Calculated properties

r2SCAN+rVV10 predicts that the 121Sb Mössbauer effect in ZnSb<sub>2</sub> in P2<sub>1</sub>/c, monoclinic has a ⟨δ⟩ relative to InSb of -0.23 mm/s.
r²SCAN gives the 121Sb Mössbauer effect in Pt<sub>4</sub>TiZr<sub>2</sub>Sb<sub>4</sub> in I-42m, tetragonal a ⟨δ⟩ relative to InSb of 1.69 mm/s.
r²SCAN gives the 121Sb Mössbauer effect in Rh<sub>4</sub>YCa<sub>2</sub>Sb<sub>3</sub> in P-4m2, tetragonal a ⟨δ⟩ relative to InSb of 2.13 mm/s.
r2SCAN+rVV10 predicts that the 121Sb Mössbauer effect in BiCdSb in P1, triclinic has a ⟨δ⟩ relative to InSb of -1.98 mm/s.
r2SCAN+rVV10 gives the 121Sb Mössbauer effect in LaSb<sub>3</sub> in C2/m, monoclinic a ⟨δ⟩ relative to InSb of -1.33 mm/s.
r2SCAN+rVV10 predicts that the 121Sb Mössbauer effect in Al<sub>2</sub>Ca<sub>5</sub>Sb<sub>6</sub> in Pbam, orthorhombic has a ⟨δ⟩ relative to InSb of 0.93 mm/s.
r²SCAN predicts that the 121Sb Mössbauer effect in CuZr<sub>4</sub>Sb<sub>7</sub> in P4bm, tetragonal has a ⟨δ⟩ relative to InSb of 0.42 mm/s.
r2SCAN+rVV10 gives the 121Sb Mössbauer effect in MnSb<sub>2</sub>Te<sub>4</sub> in C2/m, monoclinic a ⟨δ⟩ relative to InSb of -5.71 mm/s.
r²SCAN predicts that the 121Sb Mössbauer spectrum of Hf2GaSb3 in P-4m2 has a ⟨δ⟩ relative to InSb of 0.76 mm/s.
r2SCAN+rVV10 gives the 121Sb Mössbauer spectrum of Ba2CuAgSb2 in P-6m2 a ⟨δ⟩ relative to InSb of 1.52 mm/s.
r2SCAN+rVV10 predicts that the 121Sb Mössbauer effect in AcSb<sub>3</sub>S<sub>6</sub> in P2<sub>1</sub>/m, monoclinic has a ⟨δ⟩ relative to InSb of -6.21 mm/s.
r2SCAN+rVV10 gives the 121Sb Mössbauer effect in Sb<sub>3</sub>Se<sub>4</sub> in C2/m, monoclinic a ⟨δ⟩ relative to InSb of -6.65 mm/s.
r2SCAN+rVV10 predicts that the 121Sb Mössbauer spectrum of ZnSb4(NH3)6S7 in P-1 has a ⟨δ⟩ relative to InSb of -4.17 mm/s.
r²SCAN gives the 121Sb Mössbauer effect in Pd<sub>3</sub>HfSr<sub>2</sub>Sb<sub>4</sub> in P-4m2, tetragonal a ⟨δ⟩ relative to InSb of 0.55 mm/s.